Simulation summary

Crystal	Space group	Case	Functional	Remark	Result
Pb2ZrTiO6	P4mm	holes	r2SCAN+SOC	-	peak thermoelectric power factor per relaxation time at room temperature 7.0 ×10¹⁰ W/(m K² s); peak thermoelectric power factor per relaxation time at 600 K 19 ×10¹⁰ W/(m K² s); peak thermoelectric power factor per relaxation time at 900 K 36 ×10¹⁰ W/(m K² s)
Ca5Ta4O15	No. 164	hole-type charge carriers	r2SCAN+SOC	-	peak thermoelectric power factor per relaxation time at room temperature 4.9 ×10¹⁰ W/(m K² s); peak thermoelectric power factor per relaxation time at 600 K 18 ×10¹⁰ W/(m K² s); peak thermoelectric power factor per relaxation time at 900 K 27 ×10¹⁰ W/(m K² s)
Ag2In2SeS3	C2	holes	r2SCAN+SOC	The undoped crystal's own electrons and holes change the coefficient by 10 μV/K or more up to 10¹⁹ per cm³ at 900 K, and the second set's often at heavier doping and lower temperature too. Those values hang on the gap, and on giving electrons and holes the same relaxation time. r2SCAN usually makes a gap too narrow. HSE06 gives these bands a gap of 1.36 eV	peak thermoelectric power factor per relaxation time at room temperature 10 ×10¹⁰ W/(m K² s); peak thermoelectric power factor per relaxation time at 600 K 30 ×10¹⁰ W/(m K² s); peak thermoelectric power factor per relaxation time at 900 K 46 ×10¹⁰ W/(m K² s)
SiAs4Se8	F-43m	holes	r2SCAN+SOC	The undoped crystal's own electrons and holes change the coefficient by 10 μV/K or more up to 10¹⁸ per cm³ at 600 K and up to 10¹⁹ at 900 K, and the second set's often at heavier doping and lower temperature too. Those values, of which some even have their sign reversed, hang on the gap, and on giving electrons and holes the same relaxation time. r2SCAN usually makes a gap too narrow. HSE06 gives these bands a gap of 0.98 eV	peak thermoelectric power factor per relaxation time at room temperature 24 ×10¹⁰ W/(m K² s); peak thermoelectric power factor per relaxation time at 600 K 51 ×10¹⁰ W/(m K² s); peak thermoelectric power factor per relaxation time at 900 K 70 ×10¹⁰ W/(m K² s)
Ca2MgBi2	No. 36	hole-type charge carriers	HSE06+SOC	-	peak thermoelectric power factor per relaxation time at 600 K 7.0 ×10¹⁰ W/(m K² s); peak thermoelectric power factor per relaxation time at 900 K 14 ×10¹⁰ W/(m K² s)
MgAs2	I4122	electrons	r2SCAN+SOC	-	peak thermoelectric power factor per relaxation time at room temperature 9.7 ×10¹⁰ W/(m K² s); peak thermoelectric power factor per relaxation time at 600 K 26 ×10¹⁰ W/(m K² s); peak thermoelectric power factor per relaxation time at 900 K 46 ×10¹⁰ W/(m K² s)
C7H9N2NaO6	No. 2	electron transport	HSE06+SOC	The electrons are so heavy that they may hop rather than move in bands, which the calculation assumes	peak thermoelectric power factor per relaxation time at room temperature 1.4 ×10¹⁰ W/(m K² s); peak thermoelectric power factor per relaxation time at 600 K 1.6 ×10¹⁰ W/(m K² s); peak thermoelectric power factor per relaxation time at 900 K 2.2 ×10¹⁰ W/(m K² s)
C4H14F5N2Sc	No. 72	hole-type charge carriers	r2SCAN+SOC	The holes are so heavy that they may hop rather than move in bands, which the calculation assumes	peak thermoelectric power factor per relaxation time at room temperature 12 ×10¹⁰ W/(m K² s); peak thermoelectric power factor per relaxation time at 600 K 13 ×10¹⁰ W/(m K² s); peak thermoelectric power factor per relaxation time at 900 K 13 ×10¹⁰ W/(m K² s)
Ba2TbSbO6	Fm-3m	electrons	r2SCAN+SOC	-	maximum power factor per unit relaxation time (PF/τ) for Seebeck magnitudes ≥ 100 μV/K at room temperature 2.6 ×10¹⁰ W/(m K² s); maximum power factor per unit relaxation time (PF/τ) for Seebeck magnitudes ≥ 100 μV/K at 600 K 24 ×10¹⁰ W/(m K² s)
Sr3InRhO6	No. 167	electron transport	r2SCAN+SOC	-	peak thermoelectric power factor per relaxation time at room temperature 2.7 ×10¹⁰ W/(m K² s); peak thermoelectric power factor per relaxation time at 600 K 6.8 ×10¹⁰ W/(m K² s); peak thermoelectric power factor per relaxation time at 900 K 10 ×10¹⁰ W/(m K² s)
Sc2Se3 (scandium(III) selenide)	No. 70	electron transport	r2SCAN+SOC	The undoped crystal's own electrons and holes change the coefficient by 10 μV/K or more up to 10¹⁸ per cm³ at 900 K, and the second set's often at heavier doping and lower temperature too. Those values hang on the gap, and on giving electrons and holes the same relaxation time. r2SCAN usually makes a gap too narrow. HSE06 gives these bands a gap of 1.30 eV	peak thermoelectric power factor per relaxation time at room temperature 12 ×10¹⁰ W/(m K² s); peak thermoelectric power factor per relaxation time at 600 K 30 ×10¹⁰ W/(m K² s); peak thermoelectric power factor per relaxation time at 900 K 46 ×10¹⁰ W/(m K² s)
hexagonal Cs2NaGaF6	-	electron transport	HSE06+SOC	-	peak thermoelectric power factor per relaxation time at room temperature 2.9 ×10¹⁰ W/(m K² s); peak thermoelectric power factor per relaxation time at 600 K 8.0 ×10¹⁰ W/(m K² s); peak thermoelectric power factor per relaxation time at 900 K 14 ×10¹⁰ W/(m K² s)
Zn2SnSiP4	No. 82	hole-type charge carriers	HSE06+SOC	-	maximum power factor per unit relaxation time (PF/τ) for Seebeck magnitudes ≥ 100 μV/K at room temperature 17 ×10¹⁰ W/(m K² s)
Al2Si2O5(OH)4	No. 1	hole-type charge carriers	r2SCAN+SOC	The holes are so heavy that they may hop rather than move in bands, which the calculation assumes	peak thermoelectric power factor per relaxation time at room temperature 15 ×10¹⁰ W/(m K² s); peak thermoelectric power factor per relaxation time at 600 K 14 ×10¹⁰ W/(m K² s); peak thermoelectric power factor per relaxation time at 900 K 13 ×10¹⁰ W/(m K² s)
ZnAlAsSe	No. 160	hole-type charge carriers	r2SCAN+SOC	-	maximum power factor per unit relaxation time (PF/τ) for Seebeck magnitudes ≥ 100 μV/K at room temperature 6.9 ×10¹⁰ W/(m K² s); maximum power factor per unit relaxation time (PF/τ) for Seebeck magnitudes ≥ 100 μV/K at 600 K 28 ×10¹⁰ W/(m K² s)
HgCd2Te3	No. 36	electron transport	HSE06+SOC	-	peak thermoelectric power factor per relaxation time at room temperature 1.0 ×10¹⁰ W/(m K² s); peak thermoelectric power factor per relaxation time at 600 K 2.7 ×10¹⁰ W/(m K² s); peak thermoelectric power factor per relaxation time at 900 K 5.0 ×10¹⁰ W/(m K² s)
InVO4 (indium vanadate)	No. 141	hole-type charge carriers	r2SCAN+SOC	-	peak thermoelectric power factor per relaxation time at room temperature 8.8 ×10¹⁰ W/(m K² s); peak thermoelectric power factor per relaxation time at 600 K 22 ×10¹⁰ W/(m K² s); peak thermoelectric power factor per relaxation time at 900 K 33 ×10¹⁰ W/(m K² s)
Cu2HgGeTe2S2	Fmm2	holes	r2SCAN+SOC	The undoped crystal's own electrons and holes change the coefficient by 10 μV/K or more up to 10²⁰ per cm³ at 300 K, up to 10²⁰ at 600 K and up to 10²¹ at 900 K, and the second set's often at heavier doping and lower temperature too. Those values, of which some even have their sign reversed, hang on the overlap, and on giving electrons and holes the same relaxation time. r2SCAN can close a real gap. HSE06 gives these bands a gap of 0.40 eV	peak thermoelectric power factor per relaxation time at room temperature 18 ×10¹⁰ W/(m K² s); peak thermoelectric power factor per relaxation time at 600 K 41 ×10¹⁰ W/(m K² s); peak thermoelectric power factor per relaxation time at 900 K 56 ×10¹⁰ W/(m K² s)
ZrTi2Ni2Pd2As4	Pm	electrons	HSE06+SOC	-	peak thermoelectric power factor per relaxation time at room temperature 3.5 ×10¹⁰ W/(m K² s); peak thermoelectric power factor per relaxation time at 600 K 8.0 ×10¹⁰ W/(m K² s); peak thermoelectric power factor per relaxation time at 900 K 6.7 ×10¹⁰ W/(m K² s)
MgBe2P2	P-3m1	holes	HSE06+SOC	-	peak thermoelectric power factor per relaxation time at room temperature 7.8 ×10¹⁰ W/(m K² s); peak thermoelectric power factor per relaxation time at 600 K 23 ×10¹⁰ W/(m K² s); peak thermoelectric power factor per relaxation time at 900 K 49 ×10¹⁰ W/(m K² s)
Ga3AsSe3	No. 8	electron transport	HSE06+SOC	-	peak thermoelectric power factor per relaxation time at room temperature 6.2 ×10¹⁰ W/(m K² s); peak thermoelectric power factor per relaxation time at 600 K 22 ×10¹⁰ W/(m K² s); peak thermoelectric power factor per relaxation time at 900 K 44 ×10¹⁰ W/(m K² s)
SrB4O6F2	No. 2	hole-type charge carriers	HSE06+SOC	The holes are so heavy that they may hop rather than move in bands, which the calculation assumes	peak thermoelectric power factor per relaxation time at room temperature 7.7 ×10¹⁰ W/(m K² s); peak thermoelectric power factor per relaxation time at 600 K 6.4 ×10¹⁰ W/(m K² s); peak thermoelectric power factor per relaxation time at 900 K 6.1 ×10¹⁰ W/(m K² s)
chalcopyrite copper aluminum sulfide	-	hole-type charge carriers	r2SCAN+SOC	-	maximum power factor per unit relaxation time (PF/τ) for Seebeck magnitudes ≥ 100 μV/K at room temperature 12 ×10¹⁰ W/(m K² s)
AgRhS2	No. 11	electron transport	r2SCAN+SOC	The undoped crystal's own electrons and holes change the coefficient by 10 μV/K or more up to 10¹⁸ per cm³ at 900 K, and the second set's often at heavier doping and lower temperature too. Those values hang on the gap, and on giving electrons and holes the same relaxation time. r2SCAN usually makes a gap too narrow. HSE06 gives these bands a gap of 1.62 eV	peak thermoelectric power factor per relaxation time at room temperature 15 ×10¹⁰ W/(m K² s); peak thermoelectric power factor per relaxation time at 600 K 38 ×10¹⁰ W/(m K² s); peak thermoelectric power factor per relaxation time at 900 K 67 ×10¹⁰ W/(m K² s)
pyrite-type SnO2	Pa-3	electrons	r2SCAN+SOC	-	peak thermoelectric power factor per relaxation time at room temperature 1.7 ×10¹⁰ W/(m K² s); peak thermoelectric power factor per relaxation time at 600 K 4.7 ×10¹⁰ W/(m K² s); peak thermoelectric power factor per relaxation time at 900 K 8.5 ×10¹⁰ W/(m K² s)
SrLaAuS3	No. 63	hole-type charge carriers	HSE06+SOC	-	peak thermoelectric power factor per relaxation time at room temperature 8.2 ×10¹⁰ W/(m K² s); peak thermoelectric power factor per relaxation time at 600 K 22 ×10¹⁰ W/(m K² s); peak thermoelectric power factor per relaxation time at 900 K 34 ×10¹⁰ W/(m K² s)
Y6TeO12	R-3	holes	HSE06+SOC	-	peak thermoelectric power factor per relaxation time at room temperature 18 ×10¹⁰ W/(m K² s); peak thermoelectric power factor per relaxation time at 600 K 21 ×10¹⁰ W/(m K² s); peak thermoelectric power factor per relaxation time at 900 K 20 ×10¹⁰ W/(m K² s)
BaCuSeF	No. 129	electron transport	HSE06+SOC	-	peak thermoelectric power factor per relaxation time at room temperature 3.5 ×10¹⁰ W/(m K² s); peak thermoelectric power factor per relaxation time at 600 K 11 ×10¹⁰ W/(m K² s); peak thermoelectric power factor per relaxation time at 900 K 24 ×10¹⁰ W/(m K² s)
BaZn(CO3)F2	No. 176	hole-type charge carriers	r2SCAN+SOC	The holes are so heavy that they may hop rather than move in bands, which the calculation assumes	peak thermoelectric power factor per relaxation time at room temperature 7.7 ×10¹⁰ W/(m K² s); peak thermoelectric power factor per relaxation time at 600 K 4.7 ×10¹⁰ W/(m K² s); peak thermoelectric power factor per relaxation time at 900 K 3.4 ×10¹⁰ W/(m K² s)
Ag2TeS	No. 36	hole-type charge carriers	HSE06+SOC	-	peak thermoelectric power factor per relaxation time at room temperature 2.1 ×10¹⁰ W/(m K² s); peak thermoelectric power factor per relaxation time at 600 K 5.4 ×10¹⁰ W/(m K² s); peak thermoelectric power factor per relaxation time at 900 K 9.9 ×10¹⁰ W/(m K² s)
CaMg5Bi4	No. 164	electron transport	HSE06+SOC	-	peak thermoelectric power factor per relaxation time at room temperature 13 ×10¹⁰ W/(m K² s); peak thermoelectric power factor per relaxation time at 600 K 27 ×10¹⁰ W/(m K² s); peak thermoelectric power factor per relaxation time at 900 K 38 ×10¹⁰ W/(m K² s)
Sr2ZnAsP	Cmc21	holes	r2SCAN+SOC	-	peak thermoelectric power factor per relaxation time at room temperature 5.1 ×10¹⁰ W/(m K² s); peak thermoelectric power factor per relaxation time at 600 K 16 ×10¹⁰ W/(m K² s); peak thermoelectric power factor per relaxation time at 900 K 28 ×10¹⁰ W/(m K² s)